YTiB4 [P6/mmm] / DFT (r2SCAN) / states at the Fermi level: 0.24 per eV per atom